Computed values

At the DFT (r2SCAN) level, CaIn₂Sn₂ (P3̄m1, No. 164) shows a volume of the unit cell of 148.9 Å³ and a number of formula units Z of 1.
At the hybrid DFT (HSE06) level, MgCd₃STe₃ (R3m, No. 160) shows a volume of the conventional unit cell (hexagonal axes) of 775.6 Å³ and a number of formula units Z of 3.
At the DFT-PBEsol level, ReSTe (F4̄3m, No. 216) shows a volume of the conventional unit cell of 1008 Å³ and a number of atoms in the cell of 48.
At the DFT (r2SCAN) level, KBaSb (F4̄3m, No. 216) shows a unit cell volume (12 atoms) of 560.9 Å³.
According to DFT (r2SCAN), Mn₂Au₆Al (P4₂/mnm, No. 136) has a cell volume V (Z = 2) of 299.9 Å³.
According to DFT (r2SCAN), Sc4S (R-3m) has a unit-cell volume (hexagonal axes, Z = 3) of 342.4 Å³ and a volume per atom of 22.83 Å³.
According to DFT-PBE, PrPt₂Si₂ (P4/nmm, No. 129) has a unit cell volume (Z = 2) of 182.1 Å³.
At the DFT (r2SCAN) level, Fe₃PtB (Pm3̄m, No. 221) shows a unit cell volume of 59.55 Å³ and a number of formula units Z of 1.
At the DFT (r2SCAN) level, Ir₂CuAl₈ (Immm, No. 71) shows a volume of the unit cell of 328.7 Å³ and a number of atoms in the cell of 22.
According to HISS, InGaSeS (Pm, No. 6) has a unit cell volume of 241.5 Å³, a number of formula units Z of 2 and a volume per atom of 30.19 Å³.
At the DFT (r2SCAN) level, Sc₄Ru₃Ge (R3̄m, No. 166) shows a unit-cell volume (hexagonal axes) of 401.8 Å³ and a number of atoms in the cell of 24.
According to DFT-PBEsol, Nb4WC2N3 (P-6m2) has a unit cell volume (10 atoms) of 106.9 Å³.
At the SevenNet-0 (machine-learned potential) level, tantala (Pbam, No. 55) shows a unit cell volume of 259.8 Å³ and a number of atoms in the cell of 14.
At the DFT (r2SCAN) level, Na₃Mn₄Sb₄ (P4mm, No. 99) shows a volume of the conventional unit cell of 289.2 Å³, a number of atoms in the cell of 11 and a volume per atom of 26.29 Å³.
At the r2SCAN+rVV10 level, BiPtSe (P2₁3, No. 198) shows a unit cell volume of 271.8 Å³ and a number of atoms in the cell of 12.
At the r2SCAN+SOC level, Zr₂In₂C (R3̄m, No. 166) shows a unit cell volume (hexagonal axes) of 302.4 Å³ and a number of atoms in the cell of 15.